r²SCAN predicts that Sr4Au4AsPBi2 (space group P3m1) has a volume per atom of 27 Å3/atom.
PBEsol predicts that orthorhombic VLuPO (space group Pmma, no. 51) (+2% biaxial strain in the (100) plane) has a magnetic moment of 0.0 μB per atom.
r²SCAN gives Y2CrPt3Si4 (space group P-4m2) a largest local spin moment inside an integration sphere of 2.73 Bohr magnetons.
r²SCAN+DMFT at 600 K with a fixed double counting predicts that rhombohedral GaCo4Ge3 (space group R3, no. 146) has a visible light transmittance of a 10 nm metal film (DMFT) of 24 %, a paramagnetic gap from the DMFT optics calculation of 0.0 eV, a ratio of DMFT to DFT optical spectral weight up to 0.5 eV of 87 %, a DMFT absorption coefficient at 5000 nm of 15.2 per μm, a DMFT reflectance at 5000 nm of 72 % and a DMFT solar absorptance of a flat surface of 48.6 %.
r²SCAN predicts that monoclinic HfCe2Sr3N6 (space group C2/m, no. 12) has a VB1–VB2 splitting of 0.04 eV.
r²SCAN predicts that monoclinic Rb3BaBiP4O14 (space group P2_1, no. 4) has a mh* along b of 15 m0, a hole mass 4° off the bc-plane normal of 23 m0 and a valence-band hole effective mass at an angle of 4° to c of 34 m0.
r²SCAN gives tetragonal Ga2Pd9V (space group P4/mmm, no. 123) a number of electrons in occupied 3d states per V atom of 3.6, an occupied V 3d band center relative to the Fermi level of -2.08 eV, a number of electrons in occupied 4d states per Pd atom of 9.3, an occupied Pd 4d band center relative to the Fermi level of -2.88 eV, a number of electrons in occupied 4s states per Ga atom of 1.2 and an occupied Ga 4s band center relative to the Fermi level of -6.33 eV.
r²SCAN predicts that tetragonal VCu2LaBa2O8 (space group P4/mmm, no. 123) has a 11 component of the elastic stiffness tensor in Voigt notation of 268 GPa, a 12 component of the elastic stiffness tensor in Voigt notation of 119 GPa, a 13 component of the elastic stiffness tensor in Voigt notation of 76.9 GPa, a 33 component of the elastic stiffness tensor in Voigt notation of 178 GPa, a 44 component of the elastic stiffness tensor in Voigt notation of 66.4 GPa and a 66 component of the elastic stiffness tensor in Voigt notation of 110 GPa.
r²SCAN+rVV10 gives Pa2Se4Cl (space group Ima2) a maximum ρλ over the transport axes of 771 ×10⁻¹⁶ Ω m² and a current spin polarisation P of 100 %.
r²SCAN gives monoclinic Na2Si2O5 (space group P2_1/c, no. 14) an ωLO,max of 1172 cm^-1.
r²SCAN predicts that orthorhombic RuNiNb (space group Amm2, no. 38) has a bulk modulus of 244 GPa.
r²SCAN+rVV10 gives the TiSi(110)/cubic C(100) interface (remark: this method failed a lab check: work of separation) a separation work of 3.19 J/m^2.